DFT results

crystal; symmetry; system; method; remark; surface electron affinity [eV]; experiment
Ba2CoN2(001) surface; I4/mmm; film thickness 6.3 Å; r2SCAN; doubtful; 1.5; -
CrTa2O6(001) surface; P4_2/mnm; outermost layer half a layer of CrO2, subsurface TaO2, from the bulk band edges; HSE06; -; 4.0; -
fenaksite (KNaFeSi4O10); -; (001) surface plane, outermost layer O, subsurface O and NaFe, from the bulk band edges; r2SCAN+U; -; 2.5; -
La5Nb2O12(100) surface; C2/m; outermost layer 2 La, subsurface 4 O, from the bulk band edges; HSE06; The ionisation energy lies outside the usual range, so it may be wrong; 0.2; -
SrY2O4 (strontium yttrate); Cmcm; (100) surface plane, outermost layer SrY2O4, subsurface SrY2O4, from the bulk band edges; r2SCAN; -; 1.8; -
gamma-elemental boron(010) surface; -; outermost layer B (out of 3 B), subsurface 2 B (out of 3 B), 2 B, 2 B, 2 B, 2 B, 3 B, 3 B and 2 B, from the bulk band edges; r2SCAN; -; 4.4; -
InSbS3; Pnma; (101) surface, ending in Sb over S and S, from the bulk band edges; r2SCAN+rVV10; -; 3.4; -
BaCu2S2(101) surface; I4/mmm; outermost layer half a layer of Ba, subsurface Cu, from the bulk band edges; r2SCAN; -; 1.7; -
Zr4S5SeTe2; Pm; two-dimensional (2D) nanosheet, 1-layer-thick film; r2SCAN+SOC; -; 5.1; -
β-stannous sulfide(111) surface; -; outermost layer SnS, subsurface SnS, from the bulk band edges; r2SCAN+rVV10; -; 4.2; SnS (Pnma): surface electron affinity = 3.65 eV (single crystal, 300 K, XPS and IPES)
BaV2F12(001) surface; C2; outermost layer F, subsurface F and F, from the bulk band edges; HSE06; -; 6.6; -
BaSeO3 (barium selenite); P2_1/m; (11-1) surface plane, outermost layer O, subsurface SeO, from the bulk band edges; r2SCAN; -; 1.6; -